{"formula": "Hf4Ta5W10", "sg": "R3m, No. 160", "xc": "r2SCAN", "calculated density [g/cm³]": 16.67, "decomposition energy ΔEd (compound minus competing phases) [meV/atom]": 42, "E_coh [eV atom⁻¹]": 7.72, "electronic DOS g(EF) [per eV per atom]": 0.51}
{"formula": "amorphous Ge30Ga25Sn25W20 oxide", "xc": "r²SCAN+rVV10", "remark": "a learned potential made the glass", "mass density (ρ) [g/cm³]": 5.210, "Young's modulus of elasticity [GPa]": 68.3, "mean cation coordination number": 4.89, "avg. bond length [Å]": 1.898, "energy of formation ΔEf [eV atom⁻¹]": -1.87}
{"formula": "a-Fe62Co9B20C9", "xc": "r2SCAN", "remark": "a learned potential made the glass", "mass density (ρ) [g/cm³]": 7.285, "average coordination number Z": 11.67, "avg. bond length [Å]": 2.406, "energy of formation ΔEf [eV atom⁻¹]": 0.081}
{"formula": "ZrAg4As3", "sg": "I4/mmm", "xc": "r²SCAN+rVV10", "calculated density [g/cm³]": 7.86, "decomposition energy ΔEd (compound minus competing phases) [meV/atom]": 293, "E_coh [eV atom⁻¹]": 3.56, "electronic DOS g(EF) [per eV per atom]": 0.42}
{"formula": "BaSr2Br6", "sg": "P-31m, No. 162", "xc": "r²SCAN+rVV10", "calculated density [g/cm³]": 3.72, "decomposition energy ΔEd (compound minus competing phases) [meV/atom]": 84, "E_coh [eV atom⁻¹]": 4.05}
{"formula": "alpha-Sr2VO4", "xc": "r2SCAN", "calculated density [g/cm³]": 5.27, "decomposition energy ΔEd (compound minus competing phases) [meV/atom]": -8, "E_coh [eV atom⁻¹]": 5.85, "electronic DOS g(EF) [per eV per atom]": 0.26}
{"formula": "KLa2CuO4", "sg": "P-3m1, No. 164", "xc": "r²SCAN+U", "calculated density [g/cm³]": 5.03, "decomposition energy ΔEd (compound minus competing phases) [meV/atom]": 38}